Calculated properties

[HSE06] zirconium(IV) molybdate (C2/m): theoretical band-gap energy = 4.28 eV
[BEEF-vdW] scandium dodecaboride (Fm-3m), under 1.5 GPa pressure: theoretical band-gap energy = 0.00 eV [measured: ScB12 (phase not stated) at ambient pressure: band gap = 0 eV (a metal, no gap)]
[HSE06] Ru2PoTe3 (R-3): theoretical band-gap energy = 0.61 eV
[PBE0] Sr2ZnSn2OS6 (P-42_1m): theoretical band-gap energy = 3.88 eV [measured: band gap = 3.52 eV (tetragonal)]